## HfOsBe4 (F-43m)
r2SCAN results
electron density of states mass: 0.86 m_e
effective density of conduction states at 300 K: 2e+19 per cm³
distance to the next conduction band: 1.01 eV
hole mass: 0.35 m_e
hole density of states mass: 2.6 m_e
effective density of valence states at 300 K: 1e+20 per cm³

## AlBO3 (Pnma)
r2SCAN results
electron density of states mass: 1.7 m_e
effective density of conduction states at 300 K: 5.7e+19 per cm³
distance to the next conduction band: 0.00 eV
hole mass: 5.8 m_e
hole density of states mass: 11 m_e
effective density of valence states at 300 K: 9.3e+20 per cm³

## FrCuFeF6 (P1)
r²SCAN+U results
electron density of states mass: 16 m_e
effective density of conduction states at 300 K: 1.6e+21 per cm³
distance to the next conduction band of its spin: 0.30 eV
hole density of states mass: 17 m_e
effective density of valence states at 300 K: 1.8e+21 per cm³
distance to the next valence band of its spin: 0.01 eV

## BiCdFeO4 (Cmcm)
r²SCAN+U results
electron density of states mass: 2.7 m_e
effective density of conduction states at 300 K: 1.1e+20 per cm³
distance to the next conduction band of its spin: 0.15 eV
hole mass: 1.4 m_e
hole density of states mass: 1.7 m_e
effective density of valence states at 300 K: 5.6e+19 per cm³

## BaNd2PtO5 (P4/mbm)
r2SCAN results
electron density of states mass: 1.2 m_e
effective density of conduction states at 300 K: 3.2e+19 per cm³
distance to the next conduction band: 0.00 eV
hole mass: 2.5 m_e
hole density of states mass: 3.3 m_e
effective density of valence states at 300 K: 1.5e+20 per cm³

## BaS2 (I4/mcm)
r²SCAN+rVV10 results
electron density of states mass: 1.6 m_e
effective density of conduction states at 300 K: 5e+19 per cm³
distance to the next conduction band: 0.27 eV
hole mass: 0.63 m_e
hole density of states mass: 0.81 m_e
effective density of valence states at 300 K: 1.8e+19 per cm³

## C8H10Cl3PTi (P-1)
r²SCAN+rVV10 results
electron density of states mass: 16 m_e
effective density of conduction states at 300 K: 1.6e+21 per cm³
distance to the next conduction band: 0.00 eV
hole mass: 3.6 m_e
hole density of states mass: 5.6 m_e
effective density of valence states at 300 K: 3.3e+20 per cm³

## Ba4Nd2Cu2O9 (P-4n2)
r2SCAN results
electron density of states mass: 9.0 m_e
effective density of conduction states at 300 K: 6.7e+20 per cm³
distance to the next conduction band of its spin: 0.00 eV
hole mass: 1.1 m_e
hole density of states mass: 5.7 m_e
effective density of valence states at 300 K: 3.4e+20 per cm³

## Rb3EuF7 (Cm)
r2SCAN results
electron density of states mass: 13 m_e
effective density of conduction states at 300 K: 1.2e+21 per cm³
distance to the next conduction band of its spin: 0.22 eV
distance to the conduction bottom of the other spin: 3.79 eV
hole mass: 22 m_e
hole density of states mass: 11 m_e

## Ho5O4(TeO3)2Cl3 (C2/m)
r2SCAN results
electron density of states mass: 3.1 m_e
effective density of conduction states at 300 K: 1.4e+20 per cm³
distance to the next conduction band: 0.61 eV
hole mass: 2.1 m_e
hole density of states mass: 7.3 m_e
effective density of valence states at 300 K: 5e+20 per cm³

## Tl3Ce2ScS6 (C2/m)
r²SCAN+rVV10 results
electron density of states mass: 2.9 m_e
effective density of conduction states at 300 K: 1.2e+20 per cm³
distance to the next conduction band of its spin: 0.00 eV
distance to the conduction bottom of the other spin: 0.17 eV
hole mass: 47 m_e
hole density of states mass: 13 m_e

## RuBi4I2 (I4/m)
r²SCAN+rVV10 results
electron density of states mass: 2.3 m_e
effective density of conduction states at 300 K: 8.7e+19 per cm³
distance to the next conduction band: 0.00 eV
hole mass: 3.5 m_e
hole density of states mass: 7.5 m_e
effective density of valence states at 300 K: 5.2e+20 per cm³

## K2SiSe3 (C2/m)
r²SCAN+rVV10 results
electron density of states mass: 0.92 m_e
effective density of conduction states at 300 K: 2.2e+19 per cm³
distance to the next conduction band: 1.08 eV
hole mass: 1.8 m_e
hole density of states mass: 1.8 m_e
effective density of valence states at 300 K: 5.9e+19 per cm³

## BaMgAsF (P4/nmm)
r2SCAN results
electron density of states mass: 0.49 m_e
effective density of conduction states at 300 K: 8.6e+18 per cm³
distance to the next conduction band: 0.60 eV
hole mass: 0.80 m_e
hole density of states mass: 4.3 m_e
effective density of valence states at 300 K: 2.2e+20 per cm³

## SnIrS (P21/c)
r2SCAN results
electron density of states mass: 2.5 m_e
effective density of conduction states at 300 K: 9.8e+19 per cm³
distance to the next conduction band: 0.00 eV
hole mass: 0.40 m_e
hole density of states mass: 0.48 m_e
effective density of valence states at 300 K: 8.3e+18 per cm³

## BaPdUO6 (P-31c)
r2SCAN results
electron density of states mass: 11 m_e
effective density of conduction states at 300 K: 9.4e+20 per cm³
distance to the next conduction band: 0.00 eV
hole mass: 1.8 m_e
hole density of states mass: 2.9 m_e
effective density of valence states at 300 K: 1.2e+20 per cm³